Computed values

r²SCAN+rVV10 run on CdZnTe2(112) [zincblende (110)] with a ZnTe(110) overlayer (remark: not checked against measurements) finished: band offset VBM(film) − VBM(substrate) = 0.01 eV, band offset CBM(film) − CBM(substrate) = 0.47 eV
r²SCAN+rVV10 with HSE06 band edges run on CuGaS2(110) with a Si3Ge(112) [diamond structure (110)] overlayer finished: band offset VBM(film) − VBM(substrate) = 1.20 eV, band offset CBM(film) − CBM(substrate) = -0.157 eV
r²SCAN+rVV10 with HSE06 band edges run on BaSnO3(100) with a TlBr(110) overlayer, coincidence cell 3 finished: band offset VBM(film) − VBM(substrate) = 1.19 eV, band offset CBM(film) − CBM(substrate) = 0.460 eV
r²SCAN+rVV10 with HSE06 band edges run on hexagonal CdSe(10-10) with a KBiS2(11-20) overlayer finished: band offset VBM(film) − VBM(substrate) = -0.378 eV, band offset CBM(film) − CBM(substrate) = -0.143 eV
r²SCAN+rVV10 with HSE06 band edges run on Fm-3m LiF(100) on P63mc BeO(10-10) finished: band offset VBM(film) − VBM(substrate) = -1.89 eV, band offset CBM(film) − CBM(substrate) = 0.365 eV
r²SCAN+rVV10 with HSE06 band edges run on P63/mmc MnTe(0001) on I4/mmm Tb2O2Te(102), fit 2 (remark: 4f levels left out) finished: band offset VBM(film) − VBM(substrate) = -0.732 eV, band offset CBM(film) − CBM(substrate) = -1.43 eV
r²SCAN+rVV10 with HSE06 band edges run on Fm-3m LiF(100) on F-43m AlAs(110), fit 2 finished: band offset VBM(film) − VBM(substrate) = -6.30 eV, band offset CBM(film) − CBM(substrate) = 3.57 eV
r²SCAN+rVV10 with HSE06 band edges run on CrN(100) with a ZnSe(110) overlayer finished: band offset VBM(film) − VBM(substrate) = -0.239 eV, band offset CBM(film) − CBM(substrate) = 0.484 eV
r²SCAN+rVV10 with HSE06 band edges run on Si(110) with a SnO(001) overlayer, coincidence cell 3 finished: band offset VBM(film) − VBM(substrate) = 0.278 eV, band offset CBM(film) − CBM(substrate) = -0.595 eV
r²SCAN+rVV10 with HSE06 band edges run on Pmc21 ScAlN2(010) [wurtzite (10-10)] on Pna21 MgGeN2(100) finished: band offset VBM(film) − VBM(substrate) = -0.04 eV, band offset CBM(film) − CBM(substrate) = 0.00 eV
r²SCAN+rVV10 with HSE06 band edges run on KMgH3(110) with a PbZrO3(001) overlayer finished: band offset VBM(film) − VBM(substrate) = 0.35 eV, band offset CBM(film) − CBM(substrate) = 0.27 eV
r²SCAN+rVV10 with HSE06 band edges run on SiO2(001) [P41212] with a Ba2OTe(001) overlayer finished: band offset VBM(film) − VBM(substrate) = 3.61 eV, band offset CBM(film) − CBM(substrate) = -1.53 eV
r²SCAN+rVV10 with HSE06 band edges run on BaI2(100) with a ZnGeP2(100) overlayer finished: band offset VBM(film) − VBM(substrate) = 1.55 eV, band offset CBM(film) − CBM(substrate) = -0.48 eV
r²SCAN+rVV10 with HSE06 band edges run on LaCuOSe(102) with a cubic PbTiO3(100) overlayer finished: band offset VBM(film) − VBM(substrate) = -1.59 eV, band offset CBM(film) − CBM(substrate) = -1.51 eV
r²SCAN+rVV10 with HSE06 band edges run on SrTiN2(001) with an InN(10-10) overlayer finished: band offset VBM(film) − VBM(substrate) = -0.542 eV, band offset CBM(film) − CBM(substrate) = -1.77 eV
r²SCAN+rVV10 with HSE06 band edges run on CaCl2(110) with a CdTe(110) overlayer finished: band offset VBM(film) − VBM(substrate) = 3.06 eV, band offset CBM(film) − CBM(substrate) = -2.69 eV
r²SCAN+rVV10 with HSE06 band edges run on tetragonal BaTiO3(100) with a KCl(100) overlayer finished: band offset VBM(film) − VBM(substrate) = -0.551 eV, band offset CBM(film) − CBM(substrate) = 2.76 eV
r²SCAN+rVV10 with HSE06 band edges run on KPrS2(0001) with a Ge2Sb2Te5(0001) overlayer (remark: 4f levels left out) finished: band offset VBM(film) − VBM(substrate) = -0.24 eV, band offset CBM(film) − CBM(substrate) = -2.99 eV
r²SCAN+rVV10 with HSE06 band edges run on ferroelectric orthorhombic HfO2(100) with a CaGe2O5(10-1) overlayer finished: band offset VBM(film) − VBM(substrate) = -0.24 eV, band offset CBM(film) − CBM(substrate) = -1.61 eV
r²SCAN+rVV10 with HSE06 band edges run on trigonal SiO2(10-10) with a SrCu2O2(100) overlayer finished: band offset VBM(film) − VBM(substrate) = 3.06 eV
r²SCAN+rVV10 with HSE06 band edges run on NaI(110) with a SnSe(100) [Pnma] overlayer finished: band offset VBM(film) − VBM(substrate) = 1.28 eV, band offset CBM(film) − CBM(substrate) = -2.21 eV
r²SCAN+rVV10 with HSE06 band edges run on GaP(100) with a CaO(100) overlayer finished: band offset VBM(film) − VBM(substrate) = -2.80 eV, band offset CBM(film) − CBM(substrate) = 0.301 eV
r²SCAN+rVV10 with HSE06 band edges run on P42/mnm ZnF2(100) on P21/c Pb2O3(100) finished: band offset VBM(film) − VBM(substrate) = -1.97 eV, band offset CBM(film) − CBM(substrate) = 2.19 eV
r²SCAN+rVV10 with HSE06 band edges run on BaSnF6(01-12) with a CdZnTe2(112) [zincblende (110)] overlayer finished: band offset VBM(film) − VBM(substrate) = 5.54 eV, band offset CBM(film) − CBM(substrate) = -0.684 eV